Computed values

Crystal  Space group  System  Method  Resistivity times mean free path, ρλ (along c) [10⁻¹⁶ Ω m²]
trigonal AlAg2Lu3  P-3m1, no. 164  -  DFT-r2SCAN  17.37
tetragonal PdBaGe3  I4mm, no. 107  -  DFT-r2SCAN  22.05
tetragonal MgGa2ZnBa  I-4m2, no. 119  same cell size and shape as BaZnGa2Al  DFT-r2SCAN  14.16
tetragonal Sn4AuCo  P4/mmm, no. 123  -  DFT-r2SCAN  14.00
NiCo2SiGe  P-6m2  at 6 GPa  DFT-PBEsol  15.41
tetragonal SnInCu  P42/mmc, no. 131  -  DFT-r2SCAN  10.95